## Mg2Cd3Se5 in I-4m2, (100) surface plane
r²SCAN results
surface formation energy: 0.4 J m⁻²

## V4Au2CN in P-3m1
r²SCAN results
logarithmic volume derivative of the magnetic moment: 6.76
modulus of hydrostatic compression: 190 GPa

## (O2)Zn2F5 in Cmmm
r²SCAN results
spectral reflectance R(λ) at 450 nm: 6 %
spectral reflectance R(λ) at 550 nm: 3 %
spectral reflectance R(λ) at 633 nm: 15 %
spectral reflectance R(λ) at 650 nm: 20 %

## CeMo2O8 (cerium(IV) molybdate) in P213, temperature: 300
Boltzmann equation in PET-OMat, on a structure that the potential relaxed and DFT didn't results
mean frequency-normalised phonon linewidth at 300 K from MLIP-based Boltzmann transport: 15.83 %

## BaAgScSe3 in P21/m, gadolinium at the silver position (Gd_Ag), in the growth that favours it most
r2SCAN+rVV10 with HSE06 band edges results
remark: further charges may be stable
E_f(q = +1, E_F = E_VBM): 2.94 eV
E_f(q = 0, E_F = E_VBM): 4.33 eV

## Tl2PdCl4 in P4/mmm
r2SCAN+rVV10 results
B/G ratio: 2.10
longitudinal sound velocity: 2.46 km/s
S-wave velocity V_S: 1.33 km/s
mean sound velocity v_m: 1.48 km/s
Debye temperature: 143 K
minimum phonon thermal conductivity: 0.30 W/m-K

## Be2Zn3CdSe2S2Te2 in P1
HSE06 results
enthalpy of formation: -0.7 eV atom⁻¹

## B2AsP in P-4m2, O on As's site, in the growth that favours it most
r2SCAN with HSE06 band edges results
E_f(q = +1, E_F = E_VBM): 3.96 eV
E_f(q = 0, E_F = E_VBM): 4.31 eV
E_f(q = -1, E_F = E_VBM): 5.67 eV

## Sc6FeSn2 in P-62m
r²SCAN results
Sc-3d N(E_F) per eV per Sc atom: 0.29
Fe-3d N(E_F) per eV per Fe atom: 0.17
Sn-5s N(E_F) per eV per Sn atom: 0.003
Sn-5p N(E_F) per eV per Sn atom: 0.16

## Pt3InGe5 in Imm2, (051) surface
r²SCAN results
surface formation energy: 0.8 J m⁻²

## omega-Zr in P6/mmm
PET-MAD-S 1.6 (machine-learned potential) results
lowest zone-center optical phonon frequency (negative if imaginary): 110.6 cm-1

## TlCdVF6 in Imma
HSE06 results
max. abs. magnetic moment per V atom (within atomic spheres): 1.52 Bohr magnetons

## Hf3SiO8 in I-42m
HSE06 results
enthalpy of formation: -3.4 eV atom⁻¹

## Ba2(BO3)Br in P-3m1, barium vacancy defect (Vac_Ba), site 2d at 1/3 2/3 0.07
r2SCAN with HSE06 band edges results
remark: further charges may be stable
unpaired electron number in the q = -1 state: 1
unpaired electron number in the q = -2 state: 0.00

## CoN in P-6m2
LDA results
density of states within about 0.2 eV of the Fermi energy: 1.185 states/eV per atom
mean carrier speed at the Fermi energy: 2.223 10⁵ m/s

## Sc5S6 in C2/m, dilute lanthanum at the scandium position (La_Sc)
r²SCAN results
enthalpy of dissolution per solute atom at saturation: 0.90 eV
volume change: 18.7 Å³ per solute atom

## AmHg2Cd in Fm-3m
r²SCAN results
⟨V_Bader⟩(Am): 22.0 Å³
⟨V_Bader⟩(Hg): 26.7 Å³
⟨V_Bader⟩(Cd): 22.0 Å³

## Sc3Hf5 in Pmm2
r²SCAN results
shortest Hf–Hf distance: 3.12 Å
first-neighbor distance r(Sc–Hf): 3.14 Å
shortest Sc–Sc distance: 3.17 Å

## Sb3S2 in I4/mmm
vdW-DF2 results
lowest zone-center optical phonon frequency (negative if imaginary): -118.3 cm-1

## Cu4Si in I4/m
PET-OMat-S (machine-learned potential) results
volume: 12 A^3/atom

## cubic CdSe (110)/Dy2O2Te (103) interface
r2SCAN+rVV10 results
ideal work of separation (W_sep): 0.787 J m⁻²
shortest interfacial contact distance: 2.29 Å
potential step due to the interface dipole: 0.823 eV

## CePt3Al2 in P6/mmm, aluminum 2p core state, reference: aluminium, in space group 225
r²SCAN results
E_B referred to the Fermi level: 72.54 eV
core-level ΔE_b: -0.16 eV
initial-state CLS: -0.44 eV
final-state contribution to the CLS: 0.28 eV

## CaZn2 in P63/mmc
r²SCAN results
volume: 19 A^3/atom

## Bi6TiV2O16 in C2
r²SCAN results
maximum longitudinal piezoelectric modulus e: 2.26 C/m²
longitudinal piezoelectric d constant maximised over direction: 25.1 pC/N
hydrostatic charge coefficient d_h (absolute value): 27.3 pC/N
piezoelectric voltage constant g_33 maximized over crystal orientation: 69.2 mV m/N
maximum thickness-mode electromechanical coupling coefficient k_t²: 11.4 %
largest thickness-shear coupling k²: 11.1 %